DFT results

With r²SCAN, we obtain for monoclinic Sc₂Mn₃Al (C2) an elastic constant C46 of 12.0 GPa.
Calculations on orthorhombic SnH₃SBr₃ (Pmc2₁) with r²SCAN+rVV10 yield an energy separation between the two highest valence bands of 1.50 eV.
With r²SCAN+rVV10, we obtain for tetragonal KBa₄Sb₃O (I4/mcm) a u_rms of O along c at 298 K of 0.108 Å and an O RMS displacement ⊥ c at 298 K of 0.125 Å.
With r²SCAN+rVV10, we obtain for Bi2MnSe4 (C2/m) (at 300 K) a frequency ω at which the normalized cumulative κ_L of 100 nm grains reaches 50% of 33 1/cm and a frequency ω at which the normalized cumulative κ_L of 100 nm grains reaches 90% of 109 1/cm.
Calculations on orthorhombic AgHSe (Aem2) with LDA (remark: without LO-TO splitting) yield a highest Γ-point phonon frequency of 2124 1/cm.
With r²SCAN shifted to the HSE06 gap, we obtain for orthorhombic strontium bismuth titanate (Cmc2₁) a refractive index for 589 nm light polarised parallel to the a-axis of 2.40, a refractive index at 589 nm for light polarized along b of 2.45 and a refractive index along the c axis at 589 nm of 2.38.
With r²SCAN, we obtain for a neutral O-site vacancy in tetragonal cupric oxide (P4₂/mmc) (O-rich conditions) a formation energy E_f of 2.72 eV.
With r²SCAN, we obtain for tetragonal BaMg₄Sn₂ (P4₂/mnm) a number of electrons in occupied 5p states per Ba atom of 6.0, a Ba 5p-band center vs. E_F (occupied states) of -13.86 eV, a number of electrons in occupied 5s states per Sn atom of 1.7, a Sn 5s-band center vs. E_F (occupied states) of -7.40 eV, a number of electrons in occupied 5p states per Sn atom of 4.4 and a Sn 5p-band center vs. E_F (occupied states) of -2.12 eV.
With r²SCAN+rVV10, we obtain for triclinic C₂₄H₄₀O₆ (P-1) an effective electron mass at 11° to the b* axis of 3.4 mₑ, a conduction-band effective mass at 15° from the a axis of 9.2 mₑ and an electron effective mass at 15° from c* of 21 mₑ.
With r²SCAN+rVV10, we obtain for tetragonal BaTiO₃(210) grown on SnSe(100) [Pnma] a shortest distance across the interface of 2.13 Å.
Calculations on SrU2S6 (P-31m) with r²SCAN+rVV10 yield a conduction-band density-of-states effective mass of 19 mₑ, an effective DOS N_c (T = 300 K) of 2e+21 cm^-3, a splitting between the lowest CB and the next like-spin CB of 0.00 eV, a m_dh* of 29 mₑ, an effective density of states for holes at T = 300 K of 4e+21 cm^-3 and a ΔE to next VB (same spin) of 0.00 eV.
With GGA-PBEsol, we obtain for tetragonal Sr₂CdO₃ (I4/mmm) (under an applied pressure of 4 GPa) a cell length a of 3.511 Å, a unit cell dimension c of 14.56 Å, a theoretical density of 6.210 g/cc, an average nearest-neighbour interatomic distance of 2.346 Å, a minimum distance from Cd to its nearest neighbors of 2.342 Å and a maximum distance from Cd to its first-shell neighbors of 2.482 Å.